Crystal	Space group	System	Functional	Remark	Result
bixbyite In₂O₃	Ia3̄, #206	Zn incorporated on the In sublattice next to an In vacancy defect	DFT-HSE06	Zn_In–v_In(-4) may not be converged	transition level above valence band (-1/-4) 2.56 eV; transition level below conduction band (-1/-4) 0.04 eV
tetragonal KHF₂	-	Pm incorporated on the K sublattice	DD-RSH-CAM	4f levels left out	transition level above valence band (+2/0) 10.68 eV; transition level below conduction band (+2/0) 3.35 eV; transition level above valence band (0/-1) 12.78 eV; transition level below conduction band (0/-1) 1.25 eV
In₂SnO₅	Cmcm, #63	In vacancy defect	DFT-HSE06	further charges may be stable	transition level above valence band (+2/+1) 0.75 eV; transition level below conduction band (+2/+1) 2.17 eV; transition level above valence band (+1/0) 1.62 eV; transition level below conduction band (+1/0) 1.30 eV; transition level above valence band (0/-2) 1.95 eV; transition level below conduction band (0/-2) 0.98 eV
foordite (SnNb₂O₆)	-	W incorporated on the Nb sublattice	DFT-HSE06	further charges may be stable	transition level above valence band (+1/0) 1.91 eV; transition level below conduction band (+1/0) 0.60 eV
MgHgCd2Se4	I-42m	Cd vacancy	r²SCAN+rVV10 with HSE06 band edges	further charges may be stable	transition level above valence band (-1/-2) 0.92 eV; transition level below conduction band (-1/-2) 0.69 eV
4H-SiC	P6₃mc, #186	Ni incorporated on the C sublattice, site 2a at 0 0 0.19	DD-RSH-CAM	-	transition level above valence band (+2/+1) 1.69 eV; transition level below conduction band (+2/+1) 1.67 eV; transition level above valence band (0/-1) 2.91 eV; transition level below conduction band (0/-1) 0.45 eV
AgAlTe₂	I4̄2d, #122	Te interstitial	DFT-HSE06	-	transition level above valence band (+2/+1) 0.12 eV; transition level below conduction band (+2/+1) 2.00 eV; transition level above valence band (+1/0) 0.21 eV; transition level below conduction band (+1/0) 1.90 eV; transition level above valence band (0/-2) 1.84 eV; transition level below conduction band (0/-2) 0.27 eV
In₃GaN₄	Cm, #8	Mg incorporated on the Ga sublattice	DFT-HSE06	-	transition level above valence band (0/-1) 0.06 eV; transition level below conduction band (0/-1) 0.96 eV
cubic BaSnO₃	Pm3̄m, #221	La incorporated on the Ba sublattice	r²SCAN with HSE06 band edges	further charges may be stable; Its formation energy is below zero at every Fermi level, so either the crystal takes up this defect in bulk, or a competing phase that would limit it isn't listed	transition level above valence band (+1/0) 2.50 eV; transition level below conduction band (+1/0) 0.01 eV
BaSb₂O₆	P3̄1m, #162	K incorporated on the Ba sublattice	DD-RSH-CAM	-	transition level above valence band (+1/0) 1.91 eV; transition level below conduction band (+1/0) 4.89 eV; transition level above valence band (0/-1) 2.39 eV; transition level below conduction band (0/-1) 4.41 eV
PtSiSb	Pbca, #61	C incorporated on the Sb sublattice	r²SCAN with HSE06 band edges	-	transition level above valence band (0/-1) 0.00 eV; transition level below conduction band (0/-1) 0.38 eV
CuAlCl₄	P4̄2c, #112	O incorporated on the Cl sublattice	r²SCAN with HSE06 band edges	-	transition level above valence band (+1/0) 0.43 eV; transition level below conduction band (+1/0) 4.06 eV; transition level above valence band (0/-1) 1.82 eV; transition level below conduction band (0/-1) 2.67 eV
alpha-Ge₃N₄	-	P incorporated on the N sublattice, site 6c at 0.0 0.68 0.04	r²SCAN with HSE06 band edges	further charges may be stable	transition level above valence band (+2/0) 0.67 eV; transition level below conduction band (+2/0) 3.12 eV
BaMg₃TiN₄	Cm, #8	Dy incorporated on the Ba sublattice	DFT-HSE06	further charges may be stable; 4f levels left out	transition level above valence band (+1/0) 2.86 eV; transition level below conduction band (+1/0) 0.46 eV
antiperovskite Sr₃SnO	Pm3̄m, #221	F incorporated on the O sublattice	DFT-HSE06	-	transition level above valence band (+1/0) 0.16 eV; transition level below conduction band (+1/0) 0.00 eV
PbTi₂O₆	C2/m, #12	Ti interstitial	DFT-HSE06	further charges may be stable	transition level above valence band (+4/+3) 2.07 eV; transition level below conduction band (+4/+3) 0.15 eV; transition level above valence band (+3/+2) 2.14 eV; transition level below conduction band (+3/+2) 0.09 eV; transition level above valence band (+2/+1) 2.19 eV; transition level below conduction band (+2/+1) 0.04 eV
β-GeSe2	P21/c	interstitial Se	r²SCAN+rVV10 with HSE06 band edges	further charges may be stable	transition level above valence band (+2/0) 0.28 eV; transition level below conduction band (+2/0) 2.16 eV; transition level above valence band (0/-2) 2.40 eV; transition level below conduction band (0/-2) 0.04 eV
monoclinic HfO₂	P2₁/c, #14	In incorporated on the Hf sublattice next to La incorporated on the Hf sublattice	DFT-HSE06	the host may rearrange around In_Hf–La_Hf(+2); the host may rearrange around In_Hf–La_Hf(+1); a lower state of In_Hf–La_Hf(+1) may be missing	transition level above valence band (+2/+1) 0.21 eV; transition level below conduction band (+2/+1) 5.48 eV
β-BaCu₄S₃	-	Mg incorporated on the Cu sublattice, site 8f at 0 0.5 0.13	DFT-HSE06	The perfect crystal gains by a distortion that a defect or a carrier set off in another calculation, so it is probably unstable at 0 K, and these numbers are for the undistorted form	transition level above valence band (+1/0) 0.87 eV; transition level below conduction band (+1/0) 0.01 eV
marcasite FeTe2	Pnnm	As on Te's site	r²SCAN with HSE06 band edges	-	transition level above valence band (0/-1) 0.01 eV; transition level below conduction band (0/-1) 1.08 eV
MgCdSi₂As₄	I4̄, #82	P incorporated on the Si sublattice, site 2d at 0 0.5 0.75	DFT-HSE06	further charges may be stable	transition level above valence band (+1/-1) 1.48 eV; transition level below conduction band (+1/-1) 0.41 eV
LiBeP	P4/nmm, #129	Be interstitial	r²SCAN with HSE06 band edges	further charges may be stable	transition level above valence band (+2/-1) 1.38 eV; transition level below conduction band (+2/-1) 0.39 eV
Zn₂Sn₂As₃N	C2, #5	Tb incorporated on the Zn sublattice	DFT-HSE06	4f levels left out	transition level above valence band (+1/0) 0.28 eV; transition level below conduction band (+1/0) 0.00 eV
amorphous O₀.₆₂₅Al₀.₂₅Hf₀.₁₂₅	-	Se incorporated on the O site, mean over sites	DFT-HSE06	this method failed its lab check; a learned potential made the glass; the carrier often lies away from the defect	transition level above valence band (0/-1) 5.04 eV; transition level below conduction band (0/-1) 0.69 eV